First-principles data

Calculations on V4Mn (I4/m) with r2SCAN (remark: the magnetic order is undecided) yield a magnetization M of 0.17 μB/atom.
Calculations on ordered BeZn1.5Cd0.5SeTe2 (C2) with PBEsol (remark: doubtful) yield an average high-frequency dielectric constant of 8.181 and a long-wavelength refractive index n∞ averaged over polarisation directions of 2.860.
Calculations on Pd substituting for Nb (PdNb) in lithium niobite (LiNbO2) (on 1 of 8 sublattice sites) with LDA+U (remark: doubtful) yield a total spin moment per cell of 0.178 μ_B and a largest local magnetic moment (spin contribution) of 0.024 μ_B.
Calculations on CaSc2Ga4 (Immm) with r2SCAN yield an ε2^inter(0.5 eV) of 30, an ε2^inter(0.75 eV) of 25, an ε2^inter(1 eV) of 20, an ε2^inter(1.25 eV) of 28, an ε2^inter(1.5 eV) of 22 and an ε2^inter(2 eV) of 14.
Calculations on antisite Mo on the Te sublattice (MoTe) in In2MoO4(TeO3)2 (P2_1/c) (4e site (0.39, 0.23, 0.76)) with r²SCAN+rVV10 with HSE06 band edges yield a number of unpaired electrons (q = +2) of 0.00, a number of unpaired electrons (q = +1) of 1, a number of unpaired electrons (q = 0) of 2, a number of unpaired electrons (q = -1) of 3, a number of unpaired electrons (q = -2) of 0.00 and a number of unpaired electrons (q = -3) of 1.
Calculations on CsTlPbF4 (I4mm) with r2SCAN yield an effective mass of electrons of 1.10 mₑ.
With r2SCAN, we obtain for the (102) face of Mn4Ir3Al4 (P4/mmm) an E_surf of 1.80 J/m^2.
Calculations on Ge substituting for La complexed with Ge substituting for La (GeLa–GeLa) in A-La2O3 with HSE06 (remark: the host may rearrange around Ge_La–Ge_La(+3); shallow levels aren't counted) yield a max. stable charge state of 3 e.
Calculations on Fe3Al (Fm-3m) (+1.5% uniaxial strain along [110]) with HSE06 yield a magnetization M of 1.99 μB/atom. Experiment gives unstrained Fe3Al (Fm-3m) a saturation moment per atom of 1.3 μB.
With r²SCAN+rVV10, we obtain for Rb2CaCeS4 (P2/m) an electron effective mass mn* (density of states) of 36 mₑ, an effective conduction band density of states (300 K) of 5.4e+21 cm^-3, a splitting between the lowest and second-lowest conduction bands of 0.00 eV, a hole eff. mass of 1.3 mₑ, a hole density-of-states effective mass of 1.3 mₑ and a 300 K effective density of valence-band states NV of 3.9e+19 cm^-3.
Calculations on ordered Cd0.6Zn0.4Se0.8Te0.2 (Imm2) with PBEsol0 yield a cell volume per atom of 26.5 A^3/atom.
Calculations on K substituting for Y (KY) in cubic Y2O3 (Ia-3) (8a (0, 0, 0)) with DD-RSH-CAM (remark: further charges may be stable) yield a 0–0 transition energy for electron capture starting from charge state -1 of 4.58 eV, a Franck–Condon shift for electron capture at charge -1 of 1.35 eV, an average phonon energy for electron capture in charge state -1 of 48 meV, a Huang–Rhys factor S (lower bound, electron capture, q = -1) of 27.9, a configuration-coordinate crossing-point barrier for electron capture by the -1 charge state of 1.94 eV and a PL band maximum ħω_max for radiative capture of a CBM electron in charge state -1 of 3.23 eV.